First-principles data

r2SCAN+U shifted to the HSE06 gap run on NaFe₂Mo₂O₈(OH)·H₂O (space group Cm) finished: refractive index at 589 nm (along b) = 2.02, refractive index at 589 nm (at 5° from c) = 2.08, refractive index at 589 nm (nearly perpendicular to the bc plane) = 2.13
r2SCAN shifted to the HSE06 gap run on CsLi6TaO6 (space group R-3m) finished: refractive index at 589 nm (across c) = 1.88, refractive index at 589 nm (along c) = 1.84
r2SCAN shifted to the HSE06 gap run on Sc₃NpS₆ (space group P2₁/m) finished: refractive index at 589 nm (along b) = 2.79, refractive index at 589 nm (at 28° from a) = 3.06, refractive index at 589 nm (at 48° from c) = 3.10
r2SCAN shifted to the HSE06 gap run on α-samarium metaborate finished: refractive index at 589 nm (at 14° from c) = 1.70, refractive index at 589 nm (at 50° from a) = 1.77, refractive index at 589 nm (along b) = 1.78
r2SCAN+rVV10 shifted to the HSE06 gap run on PaBr3Cl (space group Cmcm) finished: refractive index at 589 nm (along a) = 1.98, refractive index at 589 nm (along b) = 1.79, refractive index at 589 nm (along c) = 1.86
r2SCAN+U+rVV10 shifted to the HSE06 gap run on RbCuFe₂Cl₈ (space group C2/m) finished: refractive index at 589 nm (at 13° from c) = 2.68, refractive index at 589 nm (along b) = 3.69, refractive index at 589 nm (at 23° from a) = 3.82
r2SCAN+rVV10 shifted to the HSE06 gap run on NdSmGeI₂ (space group P3m1) finished: refractive index at 589 nm (across c) = 1.91, refractive index at 589 nm (along c) = 3.22
r2SCAN shifted to the HSE06 gap run on Na2CdGe2S6 (space group Cc) finished: refractive index at 589 nm (at 40° from a) = 2.22, refractive index at 589 nm (at 48° from c) = 2.24, refractive index at 589 nm (along b) = 2.25